compound & space group & case & functional & remark & result \\
\hline
CoMg2SrH8 & P-3m1, #164 & - & DFT-r2SCAN & - & energy above hull (E_hull) 4 meV atom⁻¹; cohesive energy 2.77 eV per atom; density ρ 2.98 g/cm^3 \\
(0001)-oriented ZnSr3O4 surface & R-3c, #167 & - & DFT-r2SCAN & may be polar & surface energy 0.96 J m⁻² \\
(11-20)-oriented Be2MgP2 surface & P-3m1, #164 & 7.3 Å thick film & DFT-PBEsol & - & surface electron affinity 3.72 eV \\
CoNbTi3 & C2/m, #12 & - & r2SCAN with spin–orbit coupling & - & Co orbital moment for magnetization along the b axis 0.040 Bohr magnetons \\
SnCu2La2 & Cmmm, #65 & - & DFT-r2SCAN & - & EFG V_zz (La) 5.03 ×10²¹ V/m²; La-site field-gradient asymmetry parameter 0.41; La quadrupolar coupling constant C_Q (absolute value) 25.1 MHz; highest La NQR frequency 5.28 MHz; EFG V_zz (Cu) 6.36 ×10²¹ V/m²; Cu-site field-gradient asymmetry parameter 0.45 \\
ZnLuRbS3 & Cmcm, #63 & - & r2SCAN+rVV10 & - & energy separation between the two highest valence bands 0.06 eV \\
Zr4GaN2 & Cmcm & - & DFT-r2SCAN & - & dimensionless electron–phonon coupling (EPC) strength λ 0.34; share of the total EPC constant due to the three lowest-frequency phonon branches 17 %; superconducting critical temperature T_c 0.10 K; T_c (anisotropic) 0.11 K; McMillan superconducting critical temperature 0.12 K; T_c^AD 0.12 K \\
K8OI3Br3 & R-3m, #166 & - & r2SCAN+rVV10 shifted to the HSE06 gap & - & photon energy hν at the 1 per micron onset of direct absorption 4.16 eV; computed blueshift of the absorption onset from the bandgap 0.95 eV; photon energy hν at the 10 per micron onset of direct absorption 6.09 eV; α at 589 nm (direct transitions only) 0.00 per μm; limiting efficiency of a 0.5-micrometre-thick solar cell based on the direct absorption spectrum 1.3 % \\